{"formula": "ZrPtZn5", "sg": "P4/mmm", "xc": "r2SCAN", "reflectance (450 nm) [%]": 46, "reflectance (550 nm) [%]": 50, "reflectance (633 nm) [%]": 46, "reflectance (650 nm) [%]": 46}
{"formula": "CaPd4AlSn2", "sg": "R-3m", "xc": "r2SCAN", "reflectance (450 nm) [%]": 41, "reflectance (550 nm) [%]": 54, "reflectance (633 nm) [%]": 66, "reflectance (650 nm) [%]": 66}
{"formula": "PdSr₂", "sg": "Pnma", "xc": "r2SCAN", "reflectance (450 nm) [%]": 37, "reflectance (550 nm) [%]": 49, "reflectance (633 nm) [%]": 59, "reflectance (650 nm) [%]": 61}
{"formula": "Sn₄Zn₃IrBa₂", "sg": "P-4m2", "xc": "r2SCAN", "reflectance (450 nm) [%]": 46, "reflectance (550 nm) [%]": 59, "reflectance (633 nm) [%]": 59, "reflectance (650 nm) [%]": 58}
{"formula": "Ba3(CN2)2", "sg": "Immm", "xc": "r2SCAN", "reflectance (450 nm) [%]": 21, "reflectance (550 nm) [%]": 31, "reflectance (633 nm) [%]": 37, "reflectance (650 nm) [%]": 38}
{"formula": "Al₃AgZr₂", "sg": "R-3m", "xc": "r2SCAN", "reflectance (450 nm) [%]": 49, "reflectance (550 nm) [%]": 50, "reflectance (633 nm) [%]": 50, "reflectance (650 nm) [%]": 51}
{"formula": "Mg₈ScY₂", "sg": "C2/m", "xc": "r2SCAN", "reflectance (450 nm) [%]": 63, "reflectance (550 nm) [%]": 62, "reflectance (633 nm) [%]": 64, "reflectance (650 nm) [%]": 65}
{"formula": "CoTi₅", "sg": "P6₃/mmc", "xc": "r2SCAN", "reflectance (450 nm) [%]": 54, "reflectance (550 nm) [%]": 54, "reflectance (633 nm) [%]": 57, "reflectance (650 nm) [%]": 58}
{"formula": "Sn₄SbTe₇", "sg": "P-3m1", "xc": "r²SCAN+rVV10", "reflectance (450 nm) [%]": 57, "reflectance (550 nm) [%]": 57, "reflectance (633 nm) [%]": 58, "reflectance (650 nm) [%]": 58}
{"formula": "L21 SnNbNi₂", "xc": "r2SCAN", "reflectance (450 nm) [%]": 51, "reflectance (550 nm) [%]": 46, "reflectance (633 nm) [%]": 44, "reflectance (650 nm) [%]": 42}
{"formula": "RuCo₃Hf₄", "sg": "I4/mmm", "xc": "r2SCAN", "reflectance (450 nm) [%]": 50, "reflectance (550 nm) [%]": 46, "reflectance (633 nm) [%]": 42, "reflectance (650 nm) [%]": 42}
{"formula": "Pd₃Y₄", "sg": "R-3m", "xc": "r2SCAN", "reflectance (450 nm) [%]": 37, "reflectance (550 nm) [%]": 48, "reflectance (633 nm) [%]": 52, "reflectance (650 nm) [%]": 54}
{"formula": "PtSnBi3", "sg": "C2/m", "xc": "r²SCAN+rVV10", "reflectance (450 nm) [%]": 66, "reflectance (550 nm) [%]": 67, "reflectance (633 nm) [%]": 67, "reflectance (650 nm) [%]": 66}
{"formula": "CdNi₂Nd₂", "sg": "P4/mbm", "xc": "r2SCAN", "reflectance (450 nm) [%]": 58, "reflectance (550 nm) [%]": 62, "reflectance (633 nm) [%]": 60, "reflectance (650 nm) [%]": 60}
{"formula": "InZn₂ZrHf", "sg": "Amm2", "xc": "r2SCAN", "reflectance (450 nm) [%]": 51, "reflectance (550 nm) [%]": 51, "reflectance (633 nm) [%]": 52, "reflectance (650 nm) [%]": 52}
{"formula": "Pd₄LaSi₁₂", "sg": "Im-3", "xc": "r2SCAN", "reflectance (450 nm) [%]": 57, "reflectance (550 nm) [%]": 53, "reflectance (633 nm) [%]": 53, "reflectance (650 nm) [%]": 53}